Simulation summary

DFT (PBEsol) predicts that TiZr2Ru intermetallic (I4/mmm) has a minimum optical phonon frequency ω_min at the Γ point (imaginary modes negative) of 115.5 cm-1, an ab-plane electron-phonon resistivity at 300 K of 24.29 micro-ohm cm, a phonon contribution to the c-axis resistivity at 300 K of 46.15 micro-ohm cm, a dimensionless electron–phonon coupling λel-ph of 0.511 and an electron mean free path λ (300 K) of 3.894 nm. DFT (PBEsol) predicts that AgReO4 (I-4) has a minimum optical phonon frequency ω_min at the Γ point (imaginary modes negative) of 31.94 cm-1, an ε∞ (isotropic average) of 2.616, a n∞ (orientational average) of 1.617 and a Δn (ne − no) of 0.024. MACE-MPA-0 (machine-learned potential) predicts that VNb5 intermetallic (Cmmm) (at 7.5 GPa) has a minimum optical phonon frequency ω_min at the Γ point (imaginary modes negative) of 120.5 cm-1. DFT (r2SCAN) gives B2Ga2Al3P7 (R3m) (on the lattice of B2Ga2Al3As7) a minimum optical phonon frequency ω_min at the Γ point (imaginary modes negative) of 54.83 cm-1. DFT (r2SCAN) gives VRu2Zn (P4/mmm) (-1.5% uniaxial strain along [110], other dimensions held) a minimum optical phonon frequency ω_min at the Γ point (imaginary modes negative) of 83.91 cm-1. DFT (r2SCAN) gives Ag2HgSiSe3Te (Cm) (-0.75% biaxial strain in the (001) plane) a minimum optical phonon frequency ω_min at the Γ point (imaginary modes negative) of 12.33 cm-1. DFT (PBEsol) predicts that beryllium cadmium zinc telluride (BeCd2ZnTe4) (R3m) (+3% biaxial strain in the (0001) plane) has a minimum optical phonon frequency ω_min at the Γ point (imaginary modes negative) of 26.86 cm-1. hybrid DFT (HSE06) predicts that ordered Cd0.4Zn0.6O (Cm) (+2.4% uniaxial strain along [100], other dimensions held) has a minimum optical phonon frequency ω_min at the Γ point (imaginary modes negative) of 66.80 cm-1. PET-OMat-S (machine-learned potential) gives MnFeZn4 (P4/mmm) (+0.8% uniaxial strain along [100]) a minimum optical phonon frequency ω_min at the Γ point (imaginary modes negative) of 69.58 cm-1. DFT (PBEsol) gives AgAsF4 (P4/mmm) a minimum optical phonon frequency ω_min at the Γ point (imaginary modes negative) of -240.7 cm-1, an absorption edge at α = 10 μm⁻¹ of 3.626 eV, a R(589 nm) of 13.26 %, a refractive index at 589 nm of 2.145, a k at 589 nm of 0.013 and a refractive index at 193 nm of 1.593. DFT (r2SCAN) predicts that strontium hafnium sulfide (Sr2Hf3S8) (C2/m) (at 6 GPa) has a minimum optical phonon frequency ω_min at the Γ point (imaginary modes negative) of 61.40 cm-1, an ε∞ (isotropic average) of 6.126 and a n∞ (orientational average) of 2.475. DFT (PBEsol) gives W2AuPd3 intermetallic (Pmm2) (+2.4% uniaxial strain along [001]) a minimum optical phonon frequency ω_min at the Γ point (imaginary modes negative) of 73.56 cm-1.